hafnium zirconium tin oxide (HfZr₂SnO₈) (No. 111) by AM05 -> unit cell volume 134.0 Å³, number of formula units Z 1